SnAlGa5 (P4/mmm) was studied in r2SCAN meta-GGA, where its reflectance at a wavelength of 450 nm equals 87 %, its reflectance at a wavelength of 550 nm equals 89 %, its reflectance at a wavelength of 633 nm equals 90 % and its reflectance at a wavelength of 650 nm equals 90 %.

LaNiBN (P4/nmm) was studied in r2SCAN meta-GGA, where its reflectance at a wavelength of 450 nm equals 39 %, its reflectance at a wavelength of 550 nm equals 36 %, its reflectance at a wavelength of 633 nm equals 32 % and its reflectance at a wavelength of 650 nm equals 29 %.

Cd2OS (P3m1) was studied in r2SCAN meta-GGA, where its reflectance at a wavelength of 450 nm equals 17 %, its reflectance at a wavelength of 550 nm equals 17 %, its reflectance at a wavelength of 633 nm equals 17 % and its reflectance at a wavelength of 650 nm equals 17 %.

AuPdLa2Ge2 (P-6m2) was studied in r2SCAN meta-GGA, where its reflectance at a wavelength of 450 nm equals 38 %, its reflectance at a wavelength of 550 nm equals 31 %, its reflectance at a wavelength of 633 nm equals 50 % and its reflectance at a wavelength of 650 nm equals 54 %.

Within r2SCAN meta-GGA, AlTiZr (P63/mmc) is found to have a reflectance at a wavelength of 450 nm of 51 %, a reflectance at a wavelength of 550 nm of 53 %, a reflectance at a wavelength of 633 nm of 52 % and a reflectance at a wavelength of 650 nm of 52 %.

Zn6AuIr5 (Immm) was studied in r2SCAN meta-GGA, where its reflectance at a wavelength of 450 nm equals 52 %, its reflectance at a wavelength of 550 nm equals 53 %, its reflectance at a wavelength of 633 nm equals 54 % and its reflectance at a wavelength of 650 nm equals 53 %.

Within r2SCAN+rVV10, Ca2GaBi2 (Cmc21) is found to have a reflectance at a wavelength of 450 nm of 50 %, a reflectance at a wavelength of 550 nm of 48 %, a reflectance at a wavelength of 633 nm of 48 % and a reflectance at a wavelength of 650 nm of 48 %.

Th5Sn3 (P63/mcm) was studied in r2SCAN meta-GGA, where its reflectance at a wavelength of 450 nm equals 54 %, its reflectance at a wavelength of 550 nm equals 57 %, its reflectance at a wavelength of 633 nm equals 57 % and its reflectance at a wavelength of 650 nm equals 58 %.

Within r2SCAN meta-GGA, ZrAu6Zn5 (Cmmm) is found to have a reflectance at a wavelength of 450 nm of 69 %, a reflectance at a wavelength of 550 nm of 66 %, a reflectance at a wavelength of 633 nm of 66 % and a reflectance at a wavelength of 650 nm of 67 %.

V7Ge (Pm-3) was studied in r2SCAN meta-GGA, where its reflectance at a wavelength of 450 nm equals 55 %, its reflectance at a wavelength of 550 nm equals 62 %, its reflectance at a wavelength of 633 nm equals 63 % and its reflectance at a wavelength of 650 nm equals 63 %.

ScLa2Ca (P4/mmm) was studied in r2SCAN meta-GGA, where its reflectance at a wavelength of 450 nm equals 57 %, its reflectance at a wavelength of 550 nm equals 59 %, its reflectance at a wavelength of 633 nm equals 63 % and its reflectance at a wavelength of 650 nm equals 62 %.

Within r2SCAN meta-GGA, ZnAgCu (C2/m) is found to have a reflectance at a wavelength of 450 nm of 49 %, a reflectance at a wavelength of 550 nm of 80 %, a reflectance at a wavelength of 633 nm of 93 % and a reflectance at a wavelength of 650 nm of 93 %.

Within r2SCAN meta-GGA, MoHfN2 (Pnma) is found to have a reflectance at a wavelength of 450 nm of 46 %, a reflectance at a wavelength of 550 nm of 44 %, a reflectance at a wavelength of 633 nm of 40 % and a reflectance at a wavelength of 650 nm of 40 %.

RuLaSi2 (P21/m) was studied in r2SCAN meta-GGA, where its reflectance at a wavelength of 450 nm equals 44 %, its reflectance at a wavelength of 550 nm equals 44 %, its reflectance at a wavelength of 633 nm equals 45 % and its reflectance at a wavelength of 650 nm equals 45 %.

Within r2SCAN meta-GGA, Au3Mg4Ge (P4/mmm) is found to have a reflectance at a wavelength of 450 nm of 82 %, a reflectance at a wavelength of 550 nm of 88 %, a reflectance at a wavelength of 633 nm of 88 % and a reflectance at a wavelength of 650 nm of 88 %.

SnPd2Sc2 (R-3m) was studied in r2SCAN meta-GGA, where its reflectance at a wavelength of 450 nm equals 48 %, its reflectance at a wavelength of 550 nm equals 47 %, its reflectance at a wavelength of 633 nm equals 54 % and its reflectance at a wavelength of 650 nm equals 53 %.